Computed values

crystal & symmetry & theory & result \\
\hline
B2NP & Amm2 & LDA & volume of the conventional unit cell 82.60 Å³; number of formula units Z 2 \\
Ga2AlP2Sb & P3m1 & r2SCAN & volume of the unit cell (Z = 1) 138.9 Å³; volume per atom 23.15 Å³ \\
Nd2Ti3O9 & C2/c & r2SCAN & conventional cell volume (Z = 4) 689.9 Å³ \\
In5GeSeS3 & Cm & PBEsol & cell volume V (Z = 2) 445.8 Å³ \\